AlAu₂Zn₃ [Cmcm, No. 63]; DFT-r2SCAN; energy above hull 108 meV/atom; cohesive energy 2.64 eV/atom; states at Fermi level 0.22 per eV per atom; unenhanced Sommerfeld coefficient 3.06 mJ/(mol K²); density 9.59 g/cm³; formation energy with spin-orbit coupling -0.188 eV/atom
NbS₁₀Sn₂Ti₂ [C2/m, No. 12], freestanding sheet, 1L nanosheet; PBEsol+DMFT; electronic heat capacity coefficient γ 6.30 mJ/(mol K²)
InPdRu₂Sc₄ [R3̄m, No. 166]; DFT-r2SCAN; energy above hull 97 meV/atom; cohesive energy 5.05 eV/atom; states at Fermi level 0.36 per eV per atom; unenhanced Sommerfeld coefficient 6.80 mJ/(mol K²); density 6.97 g/cm³
Sc₃Zr [Pmmn, No. 59]; DFT-r2SCAN; energy above hull 29 meV/atom; cohesive energy 4.42 eV/atom; states at Fermi level 1.29 per eV per atom; unenhanced Sommerfeld coefficient 12.20 mJ/(mol K²); density 3.87 g/cm³
Cu₁₁Sb₃ with Zn substituted for 1 of the 6 Sb atoms; DFT-r2SCAN; volume change on forming from the elements -10.1 %; heat of formation 0.0639 eV/atom; energy above competing phases 0.072 eV/atom
zircon-type samarium orthoarsenate (SmAsO4); DFT-r2SCAN; vibrational entropy (50 K) 7.8 J/(mol K); vibrational entropy (100 K) 31.2 J/(mol K); vibrational entropy (200 K) 80.4 J/(mol K); vibrational entropy (298 K) 120.6 J/(mol K); vibrational entropy (600 K) 207.6 J/(mol K); vibrational entropy (1000 K) 279.6 J/(mol K)
HfO₄Sn [I4̄m2, No. 119]; DFT-r2SCAN; isochoric heat capacity (50 K) 16.8 J/(mol K); isochoric heat capacity (100 K) 47.4 J/(mol K); isochoric heat capacity (200 K) 89.4 J/(mol K); isochoric heat capacity (298 K) 112.8 J/(mol K); isochoric heat capacity (600 K) 138.0 J/(mol K); isochoric heat capacity (1000 K) 145.2 J/(mol K)
Ga₂IrY₂ [C2/m, No. 12]; DFT-r2SCAN; energy above hull 12 meV/atom; cohesive energy 5.07 eV/atom; states at Fermi level 0.48 per eV per atom; unenhanced Sommerfeld coefficient 5.70 mJ/(mol K²); density 8.02 g/cm³; formation energy with spin-orbit coupling -0.860 eV/atom
La2RhIn6Sn2 [P4/mmm]; DFT-r2SCAN; energy above hull 2 meV/atom; cohesive energy 3.69 eV/atom; states at Fermi level 0.38 per eV per atom; unenhanced Sommerfeld coefficient 9.9 mJ/(mol K²); density 7.76 g/cm³; formation energy with spin-orbit coupling -0.587 eV/atom
CaPPt [P6₃/mmc, No. 194]; DFT-PBEsol; lowest optical phonon at the zone centre (negative if imaginary) 58.20 cm⁻¹; mean linear thermal expansion coefficient at 300 K 10.74 10⁻⁶/K; mean Grüneisen parameter at 300 K 1.452; heat capacity at constant pressure at 300 K 71.28 J/(mol K); entropy at 298.15 K 104.07 J/(mol K)
In₃Sr₅ [P6₃/mcm, No. 193]; DFT-r2SCAN; energy above hull 45 meV/atom; cohesive energy 2.44 eV/atom; states at Fermi level 0.57 per eV per atom; unenhanced Sommerfeld coefficient 10.64 mJ/(mol K²); density 4.10 g/cm³
CoIrPt₂Si₂ [P4̄m2, No. 115]; PBEsol+DMFT; electronic heat capacity coefficient γ 13.284 mJ/(mol K²)
CuGe₃Y₂ [Pmm2, No. 25]; DFT-r2SCAN; energy above hull 48 meV/atom; cohesive energy 4.66 eV/atom; states at Fermi level 0.38 per eV per atom; unenhanced Sommerfeld coefficient 5.34 mJ/(mol K²); density 6.36 g/cm³
Ag₃F₈Pu [C2/m, No. 12]; r2SCAN+U; energy above hull 20 meV/atom; states at Fermi level 0.46 per eV per atom; unenhanced Sommerfeld coefficient 13.1 mJ/(mol K²); density 6.93 g/cm³; states at Fermi level with spin-orbit coupling 0.52 per eV per atom
Fe₂GePdPtSi [P4mm, No. 99], SL with (m, n) = (2, 2); PBEsol+DMFT; electronic heat capacity coefficient γ 112.38 mJ/(mol K²)
MnNiGa2 [P4/mmm]; DFT-r2SCAN; energy above hull 96 meV/atom; cohesive energy 3.64 eV/atom; states at Fermi level 0.54 per eV per atom; unenhanced Sommerfeld coefficient 5.08 mJ/(mol K²); density 8.13 g/cm³
O₄RhRu [I4₁md, No. 109]; DFT-r2SCAN; energy above hull 7 meV/atom; cohesive energy 4.95 eV/atom; states at Fermi level 0.41 per eV per atom; unenhanced Sommerfeld coefficient 5.82 mJ/(mol K²); density 7.12 g/cm³
Hf₃NTa [Pm3̄m, No. 221]; PET-OMAD-S (machine-learned potential); lowest optical phonon at the zone centre (negative if imaginary) 113.3 cm⁻¹; mean linear thermal expansion coefficient at 300 K 7.399 10⁻⁶/K; mean Grüneisen parameter at 300 K 1.614; heat capacity at constant pressure at 300 K 112.50 J/(mol K); entropy at 298.15 K 172.75 J/(mol K)
Hg2Ta2O7 [Fd-3m]; r2SCAN, harmonic; ratio of the lowest phonon gap's upper edge to its lower (1 if there is no gap) by r2SCAN 1.1; zero-point energy by r2SCAN 56.2 meV per atom; vibrational entropy at 298 K by r2SCAN 288 J/(mol K)
Ga₂IrLa₈ [C2/m, No. 12]; DFT-r2SCAN; energy above hull 38 meV/atom; cohesive energy 4.45 eV/atom; states at Fermi level 0.83 per eV per atom; unenhanced Sommerfeld coefficient 21.6 mJ/(mol K²); density 7.18 g/cm³; formation energy with spin-orbit coupling -0.426 eV/atom
Ag₃CdF₇ [Cm, No. 8]; DFT-r2SCAN; energy above hull 53 meV/atom; cohesive energy 3.01 eV/atom; states at Fermi level 0.13 per eV per atom; unenhanced Sommerfeld coefficient 3.5 mJ/(mol K²); density 5.94 g/cm³
Co2FeGa [Fm-3m]; DFT-r2SCAN; heat capacity at constant pressure at 300 K 93.6 J/(mol K); specific heat at 300 K 0.385 J/(g K); electrons part of heat capacity 1.2 J/(mol K)
AuRhSb₂Ta₁₂ [Pmm2, No. 25]; PBEsol+DMFT; electronic heat capacity coefficient γ 30.16 mJ/(mol K²)
Ru2FeSn [Fm-3m]; DFT-r2SCAN; energy above hull 0.0 meV/atom; cohesive energy 5.23 eV/atom; states at Fermi level 0.47 per eV per atom; unenhanced Sommerfeld coefficient 4.44 mJ/(mol K²); density 10.58 g/cm³; formation energy with spin-orbit coupling -0.101 eV/atom
Ca₄O₉Ta₂ [P3̄c1, No. 165]; r2SCAN, quasi-harmonic to first order, at constant pressure, with the electrons' part, if any; heat capacity at constant pressure at 300 K by r2SCAN 296 J/(mol K)
Pd6AuZn2 [Fmmm]; DFT-r2SCAN; energy above hull 26 meV/atom; cohesive energy 3.76 eV/atom; states at Fermi level 0.45 per eV per atom; unenhanced Sommerfeld coefficient 9.63 mJ/(mol K²); density 12.01 g/cm³; formation energy with spin-orbit coupling -0.322 eV/atom
Mo₃Nb₄W₄ [C2/m, No. 12]; DFT-r2SCAN; energy above hull 37 meV/atom; cohesive energy 6.84 eV/atom; states at Fermi level 0.44 per eV per atom; unenhanced Sommerfeld coefficient 11.4 mJ/(mol K²); density 12.79 g/cm³; formation energy with spin-orbit coupling -0.057 eV/atom
Ag₆F₁₂Sb [R3̄, No. 148]; DFT-r2SCAN; isochoric heat capacity (50 K) 171 J/(mol K); isochoric heat capacity (100 K) 287 J/(mol K); isochoric heat capacity (200 K) 388 J/(mol K); isochoric heat capacity (298 K) 426 J/(mol K); isochoric heat capacity (600 K) 460 J/(mol K); isochoric heat capacity (1000 K) 469 J/(mol K)
OsSeTe [P2₁3, No. 198], element: Te; a learned potential, harmonic, at constant volume, on a structure that the potential relaxed and DFT didn't; harmonic heat capacity at 298 K by a learned potential 69.9 J/(mol K)
B₄PrRh₄ [P4₂/nmc, No. 137]; DFT-r2SCAN; energy above hull 60 meV/atom; states at Fermi level 0.52 per eV per atom; unenhanced Sommerfeld coefficient 10.98 mJ/(mol K²); density 9.18 g/cm³
AsEuGeRu₂ [I4mm, No. 107]; DFT-r2SCAN; energy above hull 0.0 meV/atom; cohesive energy 5.03 eV/atom; states at Fermi level 0.62 per eV per atom; unenhanced Sommerfeld coefficient 7.35 mJ/(mol K²); density 9.04 g/cm³
C₄Hf₃W [Pm3̄m, No. 221]; DFT-r2SCAN; lowest optical phonon at the zone centre (negative if imaginary) 124.4 cm⁻¹; mean linear thermal expansion coefficient at 300 K 6.821 10⁻⁶/K; mean Grüneisen parameter at 300 K 2.179; heat capacity at constant pressure at 300 K 153.76 J/(mol K); entropy at 298.15 K 168.48 J/(mol K)